Calculated properties

compound, symmetry, functional, result
C12H15NO5, "P21, monoclinic", hybrid DFT (HSE06), calculated band gap 3.51 eV
I4 K12 O3 S1, "Im-3m, cubic", r2SCAN+rVV10, "electrons per atom (filled shells, K 3p) 6.0; band centre from the valence band top (filled shells, K 3p) -14.00 eV; electrons per atom (filled shells, O 2p) 5.4; band centre from the valence band top (filled shells, O 2p) -0.44 eV; electrons per atom (filled shells, S 3p) 5.4; band centre from the valence band top (filled shells, S 3p) -0.74 eV"